Simulation summary

r2SCAN meta-GGA run on Cd4OF6 in P4_2/nmc, No. 137 finished: upper limit of the phonon spectrum = 513 cm-1, frequency of the uppermost LO branch as q → 0 = 513 cm-1, mean vibrational frequency = 229 cm-1, θD (from mean phonon frequency) = 439 K, max. phononic bandgap width = 39 cm-1, zero-point energy = 42.5 meV atom⁻¹
r2SCAN meta-GGA run on WNi3Rh in P2_1/m, No. 11 finished: nearest-neighbour Ni–Ni distance = 2.49 Å, shortest W–Ni bond length = 2.49 Å, shortest W–Rh bond length = 2.57 Å
r2SCAN meta-GGA run on K2CaMgH6 in Fm-3m, No. 225 finished: effective mass of electrons = 0.57 m₀
DD-RSH-CAM run on InNbO4 in P2/c, Nb on In's site finished: (2+/1+) double donor level above the valence band = 4.10 eV, (2+/1+) double donor level below the conduction band = 1.85 eV, (1+/0) donor level above the valence band = 4.74 eV, (1+/0) donor level below the conduction band = 1.21 eV, (0/1-) acceptor level above the valence band = 5.24 eV, (0/1-) acceptor level below the conduction band = 0.71 eV
r2SCAN meta-GGA run on Li3NpTi2Se6 in C2/m, No. 12 finished: shortest Ti–Se bond length = 2.63 Å, shortest Li–Se bond length = 2.65 Å, shortest Np–Se bond length = 2.86 Å
HSE06 hybrid DFT run on ordered Cd0.8Zn0.2S in R3m, No. 160, S-on-Cd antisite defect (SCd), site 3a at 0 0 0.2 finished: (1-/2-) double acceptor level above the valence band = 2.02 eV, (1-/2-) double acceptor level below the conduction band = 0.18 eV
r2SCAN+rVV10 run on amorphous In69Zn31 oxide (remark: a learned potential made the glass) finished: mass density (ρ) = 6.632 g/cc, Young's modulus (Y) = 108.460 GPa, average cation CN = 5.261, average distance between bonded atoms = 2.122 Å, formation energy per atom (E_form) = -1.709 eV per atom
r2SCAN meta-GGA run on LaCo2SiP in I4mm finished: real part of the relative permittivity at 633 nm = 3.3, imaginary part of the dielectric function at 633 nm = 14
r2SCAN meta-GGA run on Zr4Co2In4Sn in P2/m finished: logarithmic derivative of the magnetic moment with respect to volume = 1.45, bulk modulus = 101 GPa
HSE06 hybrid DFT run on KFe3(SeO4)2(OH)6 in R-3m, No. 166 finished: calculated energy gap = 3.27 eV
rev-vdW-DF2 run on Na2Zn3(SeO3)4 in C2/c, No. 15 finished: lattice parameter along the a axis = 12.172 Å, cell parameter along the b axis = 6.691 Å, lattice constant c = 14.764 Å, angle between the a and c axes = 90.53 deg
r2SCAN with HSE06 band edges run on ordered ZnSn0.5Si0.5N2 in Pmn2_1, No. 31, Sb incorporated on the Sn sublattice (SbSn), in equilibrium with the phases into which the crystal would decompose (remark: further charges may be stable) finished: formation energy in the +1 charge state with the Fermi level at the valence band maximum = -0.36 eV, formation energy in the -1 charge state with the Fermi level at the valence band maximum = 4.64 eV